## SrHf(PO4)2 (C2/c)
r²SCAN results
electron density-of-states effective mass: 4.2 m_0
effective density of states in the conduction band at 300 K: 2.2e+20 cm^-3
energy distance from the lowest conduction band to the next: 0.00 eV
effective mass (holes): 6.1 m_0
valence band DOS mass: 8.7 m_0
effective density of states for holes at T = 300 K: 6.4e+20 cm^-3

## Tl2PbPuS4 (P2/m)
r²SCAN+rVV10 results
electron density-of-states effective mass: 12 m_0
effective density of states in the conduction band at 300 K: 1e+21 cm^-3
ΔE to next CB (same spin): 0.00 eV
effective mass (holes): 0.39 m_0
valence band DOS mass: 0.57 m_0
effective density of states for holes at T = 300 K: 1.1e+19 cm^-3

## Am2Sn2O7 (Fd-3m)
r²SCAN results
electron density-of-states effective mass: 3.0 m_0
effective density of states in the conduction band at 300 K: 1.3e+20 cm^-3
ΔE to next CB (same spin): 0.12 eV
exchange splitting between the conduction band minima of the two spin channels: 0.84 eV
effective mass (holes): 7.0 m_0
valence band DOS mass: 14 m_0

## C14H14Br2NbO4 (C2/c)
r²SCAN+rVV10 results
electron density-of-states effective mass: 9.0 m_0
effective density of states in the conduction band at 300 K: 6.8e+20 cm^-3
ΔE to next CB (same spin): 1.06 eV
valence band DOS mass: 15 m_0
effective density of states for holes at T = 300 K: 1.5e+21 cm^-3
VB1–VB2 splitting in the spin channel of the VBM: 1.27 eV